First-principles data

a-Ta₀.₈Ti₀.₂O₂.₄–Si interface by dielectric-dependent PBE0 (remark: a learned potential made the glass; this method failed its lab check) => calculated energy gap of the insulator 5.441 eV
a-Si₀.₈Sn₀.₂O₂–4H-SiC interface by dielectric-dependent PBE0 (remark: a learned potential made the glass) => calculated energy gap of the insulator 7.338 eV
amorphous Si0.8La0.2O1.9 on 4H-SiC by dielectric-dependent PBE0 (remark: a learned potential made the glass) => calculated energy gap of the insulator 8.17 eV
a-Ho₀.₇Tb₀.₃O₁.₅–GaN interface by dielectric-dependent PBE0 (remark: a learned potential made the glass; 4f levels left out) => calculated energy gap of the insulator 5.635 eV
amorphous Al0.8Lu0.2O1.5 on GaN by dielectric-dependent PBE0 (remark: a learned potential made the glass) => calculated energy gap of the insulator 6.896 eV
a-Ca₀.₇Si₀.₃O₁.₃–4H-SiC interface by dielectric-dependent PBE0 (remark: a learned potential made the glass) => calculated energy gap of the insulator 6.336 eV
a-Y₀.₇Sr₀.₃O₁.₃₅–4H-SiC interface by dielectric-dependent PBE0 (remark: a learned potential made the glass) => calculated energy gap of the insulator 5.364 eV
a-Hf₀.₉Ca₀.₁O₁.₉–InAlAs₂ interface by dielectric-dependent PBE0 (remark: a learned potential made the glass; this method failed its lab check) => calculated energy gap of the insulator 6.235 eV